DFT results

PBEsol gives Sn2GeSiO8 (space group Pmmm) a unit cell volume of 125.8 Å³, a number of atoms in the cell of 12 and a volume per atom of 10.48 Å³. PBE gives rhombohedral ZnHfO3 (space group R32) a unit cell volume (hexagonal axes) of 360.1 Å³ and a number of atoms in the cell of 30. r²SCAN+rVV10 predicts that triclinic Ga2MgSeSTe2 (space group P1) has a volume of the unit cell of 193.4 Å³, a number of formula units Z of 1 and a volume per atom of 27.63 Å³. r2SCAN gives tetragonal GdBaO (space group P4/nmm) a volume of the conventional unit cell (6 atoms) of 208.6 Å³ and a volume per atom of 34.77 Å³. r2SCAN gives LiBO2 (space group I-42d) a unit-cell volume of 114.1 Å³ and a number of formula units Z of 4. r²SCAN+D3(BJ) gives trigonal Mo3SnS6Te2 (space group P3m1) a unit cell volume of 247.7 Å³ and a number of atoms in the cell of 12. r²SCAN+SOC gives Lu3Ru2Zn4 (space group C2/m) a unit cell volume (18 atoms) of 322.0 Å³ and a volume per atom of 17.89 Å³. rev-vdW-DF2 gives monoclinic Bi4CaSrO8 (space group Cm) a volume of the conventional unit cell of 494.6 Å³ and a number of formula units Z of 2. SevenNet-l3i5 (machine-learned potential) predicts that tetragonal Sn4Rh4CaSr3 (space group I4mm) has a unit cell volume of 647.6 Å³ and a number of formula units Z of 2. SevenNet-0 (machine-learned potential) gives NbMo4 (space group I4/m) a unit cell volume (10 atoms) of 163.7 Å³. r²SCAN+rVV10 predicts that monoclinic UBaK2Se4 (space group P2/m) has a unit cell volume of 260.4 Å³ and a number of formula units Z of 1. PBEsol predicts that chalcopyrite AlCuTe2 has a cell volume (16 atoms) of 430.5 Å³.